Calculated properties

orthorhombic Co₂Pd₃Fe (space group Pmm2) | AM05 | cell volume (6 atoms) 76.78 Å³
MnRuSi2 (space group P21) | DFT (PBEsol) | conventional cell volume 96.53 Å³ | number of formula units Z 2
TaRh2Zn (space group Fm-3m) | DFT (r2SCAN) | volume of the conventional unit cell 233.3 Å³ | number of formula units Z 4
tetragonal BaSr₂SiO (space group P4/mmm) | r2SCAN+rVV10 | unit-cell volume (Z = 1) 135.2 Å³ | volume per atom 27.05 Å³
rhombohedral BiSbTe₃ (space group R3m) | PBEsol+D3(BJ) | unit-cell volume (hexagonal axes) 474.7 Å³ | number of atoms in the cell 15
orthorhombic ordered Mg₀.₆Zn₀.₂Cd₀.₂ (space group Imm2) | DFT (PBEsol) | unit-cell volume (10 atoms) 205.7 Å³
monoclinic ThZrF₈ (space group P2₁/c) | DFT (r2SCAN) | cell volume 1142 Å³ | number of atoms in the cell 80 | volume per atom 14.27 Å³
monoclinic Al₃BAs₃P (space group Cm) | DFT (PBEsol) | unit cell volume 316.4 Å³ | number of formula units Z 2
orthorhombic UHf₂C₃ (space group Immm) | DFT (r2SCAN) | volume of the conventional unit cell (Z = 2) 161.9 Å³ | volume per atom 13.49 Å³
monoclinic In₃C (space group P2₁/c) | DFT (r2SCAN) | unit-cell volume (32 atoms) 724.8 Å³
cubic Sc₃Si (space group Pm3̄m) | DFT (PBE) | unit cell volume (Z = 1) 80.40 Å³
tetragonal PrFe₄B₄ (space group P4₂/n) | DFT (r2SCAN) | volume of the unit cell 197.3 Å³ | number of atoms in the cell 18 | volume per atom 10.96 Å³
trigonal GaBP₂ (space group P3̄m1) | DFT (PBEsol) | unit cell volume 113.3 Å³ | number of atoms in the cell 8
ScCr2Co (space group Pmma) | DFT (r2SCAN) | conventional cell volume (80 atoms) 1144 Å³ | volume per atom 14.30 Å³
rock-salt nickel(II) oxide | r2SCAN+rVV10 | cell volume 71.44 Å³ | number of formula units Z 4
hexagonal ScMnAl₂Si₂ (space group P6₃/mmc) | DFT (r2SCAN) | unit cell volume (36 atoms) 526.0 Å³